| crystal | space group | method | remark | result |
|---|---|---|---|---|
| W2Co | I4/mcm | r²SCAN | The state that began with all its spins parallel has lost its moments, and lies 2.5 meV per spin above this order in r2SCAN, which is far less than parallel spins do in the model. So its spins don't follow the model, and none of these values can be relied on | magnon bandwidth 191 meV; fastest magnon speed 66 km/s |
| CrLuOS2 | C2/m | r²SCAN | - | magnon bandwidth 37 meV |
| Bi3Y4 | I-43d | r²SCAN | - | magnon bandwidth 970 meV |
| In2AgLa3 | P4/mmm | r²SCAN | - | magnon bandwidth 291 meV |